DFT results

Q: What does r²SCAN give for Cr1 H6 Ra2 (space group Fm-3m)?
A: The magnetic moment at the Cr site is 2.19 μ_B.

Task: estimate the r²SCAN result for Co3 Ir1 (space group P-6m2).
Answer: width of the photon-energy range with hyperbolic dispersion 0.00 eV and average interband ε₂ between 800 and 2500 nm 40

Q: What does r²SCAN give for Pd3Au2Bi2 (space group C2/m)?
A: The Pd 4d PDOS per atom integrated over occupied states is 9.4, the occupied Pd 4d band center relative to the Fermi level is -2.80 eV, the Au 5d PDOS per atom integrated over occupied states is 9.7, the occupied Au 5d band center relative to the Fermi level is -4.24 eV, the Bi 6s PDOS per atom integrated over occupied states is 1.8 and the occupied Bi 6s band center relative to the Fermi level is -11.02 eV.

Q: What does r²SCAN give for Al1 Ca3 (space group Pnma)?
A: The volume dependence of the magnetic moment, ∂ln m/∂ln V is -0.04 and the B is 23.4 GPa.

Q: What does r²SCAN give for Eu2Si2O7 (space group P21/c)?
A: The formation energy per atom is -3.15 eV atom⁻¹.

Q: What does r²SCAN give for tellurium trioxide (space group R-3c)?
A: The vibrational free energy at 50 K is 78 meV atom⁻¹, the vibrational free energy at 100 K is 77 meV atom⁻¹, the vibrational free energy at 200 K is 71 meV atom⁻¹, the vibrational free energy at 298 K is 58 meV atom⁻¹, the vibrational free energy at 600 K is -15 meV atom⁻¹ and the vibrational free energy at 1000 K is -166 meV atom⁻¹.

Q: What does r2SCAN+rVV10 give for KAcS2 (space group R-3m)?
A: The electric field gradient Vzz at K is -0.63 ×10²¹ V/m², the K-site field-gradient asymmetry parameter is 0.00, the unsigned quadrupole coupling constant (QCC) of K is 0.918 MHz, the highest pure quadrupole resonance frequency of potassium is 0.459 MHz, the electric field gradient Vzz at Ac is 13.4 ×10²¹ V/m² and the Ac-site field-gradient asymmetry parameter is 0.00.

Q: What does SOGGA11 give for Cu2 In1 (space group Fd-3m)?
A: The density of states within about 0.2 eV of the Fermi energy is 0.264 states/eV per atom.

Task: estimate the BEEF-vdW result for K3 O1 Rb3 S2 (space group Fmm2).
Answer: calculated band gap 1.34 eV

Task: estimate the r2SCAN+rVV10 result for glassy SiO0.332N1.112 (remark: a learned potential made the glass).
Answer: Cahill-Pohl minimum thermal conductivity at room temperature 1.5 W/m-K, high-temperature limit of the Cahill-Pohl minimum thermal conductivity 2.2 W/m-K, longitudinal sound velocity vl 9.39 km/s and transverse elastic wave velocity 5.42 km/s

Q: What does r²SCAN give for C4 O3 Zr8 (space group C2/m)?
A: The unscreened plasma energy of the conduction electrons is 3.34 eV, the minimum Drude plasma frequency over polarization directions is 2.83 eV, the energy of the lowest plasmon mode is 16.60 eV, the Q_LSP (−ε′/ε″) at 633 nm is 0.35, the percentage of solar radiation absorbed by an opaque slab is 42 % and the T_lum (film thickness 10 nm) is 32 %.

Q: What does HSE give for As2 Ba1 Cs2 O6 (space group C2/m)?
A: The calculated smallest valence-to-conduction band separation at the same k-point is 5.24 eV and the calculated band gap with SOC is 5.24 eV.

Q: What does r2SCAN+rVV10 give for Co1 Cs1 Ho1 Se3 (space group Cmcm)?
A: The B/G is 1.60, the vl is 3.12 km/s, the transverse speed of sound is 1.82 km/s, the Debye sound velocity vD is 2.02 km/s, the Debye characteristic temperature is 196 K and the κ_min is 0.40 W/m-K.

Task: estimate the r2SCAN+rVV10 result for C15H9ClO (space group P21).
Answer: shear modulus of elasticity 5.0 GPa, Young modulus 13.2 GPa, Poisson's ratio 0.33, D_calc 1.52 g/cm^3, B 12.1 GPa and universal anisotropy index A^U 3.0

Q: What does HSE give for Cs2HgSiF6 (space group Fm-3m)?
A: The calculated band gap is 5.61 eV.

Q: What does r2SCAN+U give for SrCo2(PO4)2 (space group P-1)?
A: The elastic constant C44 is 32.3 GPa, the elastic constant C55 is 33.6 GPa, the elastic constant C66 is 31.6 GPa, the elastic constant C14 is -11.6 GPa, the elastic constant C15 is -0.8 GPa and the elastic constant C16 is -2.2 GPa.